crystal, space group, system, theory, remark, result
Au3Cu2Ge (gold copper germanide), No. 123, "(110) surface, 4.4 Å thick film", HSE12+SOC, doubtful, density of states within about 0.2 eV of the Fermi level 0.227 states/eV per atom
Cr(OH)3, No. 148, -, r2SCAN+U, -, mean Bader basin volume (Cr) 7.8 Å³; mean Bader basin volume (O) 13.1 Å³; mean Bader basin volume (H) 1.5 Å³
RhAl3S6 (rhodium aluminum sulfide), No. 148, "(11-20) surface, 12.0 Å thick film", r2SCAN+D3(BJ)-ATM, -, theoretical band gap 0.82 eV
CsAg2As (cesium silver arsenide), No. 141, -, HSE06+D3, -, theoretical least direct gap 1.33 eV; density 5.26 g/cm³
BaLa(BO3)2, C2/c, -, r2SCAN, -, bulk modulus 74 GPa
Hf-Ta-Rh compound HfTa3Rh4, No. 8, -, PBEsol, -, shortest distance from Rh to its first shell of neighbours 2.607 Å; longest distance from Rh to its first shell of neighbours 3.245 Å
monoclinic As2Se3, P21/c, -, r2SCAN + SOC, -, undoped Seebeck coefficient (900 K) -3 μV/K
K2IrH2F8, P21/c, -, r2SCAN, -, field gradient Vzz (K) -1.10 ×10²¹ V/m²; field gradient's asymmetry (K) 0.27; quadrupole coupling size (K) 1.60 MHz; highest NQR line (K) 0.811 MHz; field gradient Vzz (H) 2.78 ×10²¹ V/m²; field gradient's asymmetry (H) 0.02
BiCrMoO6, Pna21, -, r2SCAN+U, -, energy of formation -1.93 eV per atom
Pd3S8 (palladium sulfide), No. 2, -, r2SCAN, -, shear modulus 22 GPa; Young's modulus 57 GPa
Bi2Si3O9, P63/m, Si vacancy, HSE06, -, transition level above valence band (0/-2) 1.95 eV; transition level below conduction band (0/-2) 3.14 eV; transition level above valence band (-2/-4) 3.03 eV; transition level below conduction band (-2/-4) 2.06 eV
Mg5Al2Sb6, Pbam, -, r2SCAN+rVV10, -, field gradient Vzz (Al) 0.37 ×10²¹ V/m²; field gradient's asymmetry (Al) 0.33; quadrupole coupling size (Al) 1.32 MHz; highest NQR line (Al) 0.387 MHz
C14H10F6N6, C2/c, -, r2SCAN+rVV10, -, energy of formation -0.38 eV per atom
Ba2MgSi2O7, P-421m, -, r2SCAN, -, distance to the next valence band 0.00 eV
Ba2Ca2Bi2Se (barium calcium bismuth selenide), No. 139, hole transport, HSE06 + SOC, -, Seebeck coefficient at 900 K (doping 1e+18 per cm³) 96 μV/K; Seebeck coefficient at 900 K (doping 1e+19 per cm³) 310 μV/K; Seebeck coefficient at 900 K (doping 1e+20 per cm³) 173 μV/K; Seebeck coefficient at 900 K (doping 1e+21 per cm³) 44 μV/K
LuNiAl4, Cmcm, -, r2SCAN, -, states at the Fermi level per eV per atom of its element (Lu 5d) 0.50; states at the Fermi level per eV per atom of its element (Lu 4f) 0.003; states at the Fermi level per eV per atom of its element (Ni 3d) 0.25; states at the Fermi level per eV per atom of its element (Al 3p) 0.20